Computed values

Rb₂Co₂NpS₄ (C2/m)
functional: DFT-r2SCAN
transport spin polarization: -100 %

C9H13EuN4O9 (P-1)
functional: r2SCAN+rVV10
transport spin polarization: 44 %